Calculated properties

Ge2Sb2Se2Te3 [Cm, #8]
functional: PET-OMat-S (machine-learned potential)
cell volume V: 554.1 Å³
number of formula units Z: 2

IrGaGe2 [Cmcm]
functional: MACE-MPA-0 (machine-learned potential)
unit cell volume: 268.2 Å³
number of formula units Z: 4

SiO2 [I41/amd, #141]
functional: non-SCC DFTB (tight binding)
cell volume V: 98.16 Å³
number of formula units Z: 4
volume per atom: 8.180 Å³

NbIrP [P-62m, #189]
functional: PET-MAD-S 1.6 (machine-learned potential)
volume of the conventional unit cell: 131.2 Å³
number of atoms in the cell: 9
volume per atom: 14.58 Å³

KCrF6 [R-3, #148]
functional: r2SCAN+U
conventional cell volume (hexagonal axes, 24 atoms): 330.0 Å³

Sb3O4Cl [P2/c, #13]
functional: r2SCAN+rVV10
unit cell volume: 284.8 Å³
number of atoms in the cell: 16

InGa2N3 [Imm2, #44]
functional: PET-OMAD-S (machine-learned potential)
volume of the unit cell (Z = 2): 151.6 Å³

ZrPtP2I2 [Pm, #6]
functional: PBE+D3(BJ)
volume of the unit cell (6 atoms): 139.9 Å³
volume per atom: 23.31 Å³

L10 CoPt [P4/mmm, #123]
functional: optB88-vdW
unit cell volume (2 atoms): 26.99 Å³

Mg3Y3RhCuZn [P-62c, #190]
functional: MACE-MPA-0 (machine-learned potential)
volume of the unit cell (18 atoms): 392.3 Å³
volume per atom: 21.80 Å³

Ag2CdSiSe2Te2 [C2]
functional: HISS+SOC
cell volume (Z = 2): 453.6 Å³

BaRh2SiS6 [P-1, #2]
functional: DFT-r2SCAN
cell volume: 1770 Å³
number of atoms in the cell: 80
volume per atom: 22.13 Å³

Ra2BiAlO6 [Fm-3m]
functional: DFT-r2SCAN
unit cell volume (Z = 4): 562.0 Å³

Co3SiGe [Cm, #8]
functional: DFT-r2SCAN
unit cell volume (Z = 2): 118.7 Å³

Na4Mg2SeS3 [P1, #1]
functional: SevenNet-l3i5 (machine-learned potential)
volume of the conventional unit cell: 521.6 Å³
number of formula units Z: 2

Sr2WO4F2 [P-1, #2]
functional: DFT-r2SCAN
conventional cell volume (Z = 2): 278.1 Å³
volume per atom: 15.45 Å³

SrAl4 [I4/mmm, #139]
functional: DFT-r2SCAN
unit cell volume: 222.5 Å³
number of atoms in the cell: 10
volume per atom: 22.25 Å³

ZnSiO3 [P-1]
functional: DFT-r2SCAN
volume of the unit cell: 124.0 Å³
number of atoms in the cell: 10

BaCu4Ge2 [Cmmm, #65]
functional: DFT-r2SCAN
volume of the conventional unit cell (14 atoms): 259.4 Å³

Zr2Nb2CrC5 [R-3m, #166]
functional: DFT-PBE
remark: doubtful
unit cell volume (hexagonal axes): 340.5 Å³
number of formula units Z: 3

Au2InAl [P21/m]
functional: DFT-r2SCAN
volume of the unit cell: 152.0 Å³
number of formula units Z: 2

Ti3W3Ru7 [R3m, #160]
functional: DFT-PBEsol
cell volume (hexagonal axes): 576.1 Å³
number of atoms in the cell: 39
volume per atom: 14.77 Å³

Ba2Hg [I4/mmm, #139]
functional: r2SCAN+rVV10
volume of the unit cell (Z = 2): 265.5 Å³

HfMoCo2Si4 [Pmmm, #47]
functional: DFT-r2SCAN
unit cell volume (8 atoms): 105.0 Å³
volume per atom: 13.12 Å³

ScAg3AsPO8 [Cm, #8]
functional: rMS-RPBEl
cell volume V (28 atoms): 388.7 Å³

FeCoMn2 [F-43m, #216]
functional: DFT-r2SCAN
remark: doubtful
volume of the unit cell: 208.6 Å³
number of atoms in the cell: 16

Sr3Ho2O6 [R-3c, #167]
functional: DFT-HSE06
unit cell volume (hexagonal axes, Z = 6): 1044 Å³
volume per atom: 15.82 Å³

YHf2N3 [P-3m1]
functional: DFT-r2SCAN
unit cell volume (Z = 1): 74.52 Å³

TiNbSb [I4mm, #107]
functional: MS0
cell volume (Z = 2): 110.1 Å³

NbVC2 [P63/mmc, #194]
functional: DFT-r2SCAN
volume of the unit cell: 80.72 Å³
number of atoms in the cell: 8
volume per atom: 10.09 Å³

Be5Te3Se2 [C2]
functional: DFT-r2SCAN
volume of the conventional unit cell: 408.2 Å³
number of atoms in the cell: 20
volume per atom: 20.41 Å³

FeB-type TiSi [Pnma, #62]
functional: DFT-PBEsol
volume of the unit cell: 116.0 Å³
number of atoms in the cell: 8